First-principles data

Q: What does r2SCAN meta-GGA give for ZnMn5S8 [F-43m]?
A: The energy above hull is 34 meV/atom, the cohesive energy is 3.87 eV/atom, the states at Fermi level is 0.46 per eV per atom, the unenhanced Sommerfeld coefficient is 15.1 mJ/(mol K²) and the density is 3.81 g/cm³.

Task: estimate the r2SCAN meta-GGA result for orthorhombic MnSi<sub>2</sub>Ti<sub>8</sub> [Immm, #71].
Answer: energy above hull 79 meV/atom, cohesive energy 4.88 eV/atom, states at Fermi level 0.67 per eV per atom, unenhanced Sommerfeld coefficient 17.4 mJ/(mol K²) and density 4.80 g/cm³

Task: estimate the r2SCAN meta-GGA result for Ag4AuZn2 [Pbam].
Answer: energy above hull 71 meV/atom, cohesive energy 2.57 eV/atom, states at Fermi level 0.28 per eV per atom, unenhanced Sommerfeld coefficient 4.69 mJ/(mol K²), density 10.67 g/cm³ and formation energy with spin-orbit coupling -0.021 eV/atom

In experiments on Fe2Si (phase not stated), the density is 7 g/cm³.
Q: What does r2SCAN meta-GGA give for hexagonal Fe<sub>2</sub>Si [P-62m, #189]?
A: The energy above hull is 14 meV/atom, the cohesive energy is 4.89 eV/atom, the states at Fermi level is 0.42 per eV per atom, the unenhanced Sommerfeld coefficient is 2.97 mJ/(mol K²) and the density is 6.71 g/cm³.